DFT results

Crystal  Space group  Functional  Formation energy per atom [eV per atom]
tetragonal TiTaC2 (titanium tantalum carbide)  #123  PET-OMat-S (machine-learned potential)  -0.82